First-principles data

- Bi5Nb2O12 (C2/m), (10-1) surface, ending in O over O and Bi, from the bulk band edges: HSE06 surface electron affinity 2.3 eV
- vanadium antimonate (101) (I4$_{1}$md, tetragonal), terminated by a half-occupied layer of O over Sb, from the bulk band edges: HSE06 surface electron affinity 3.8 eV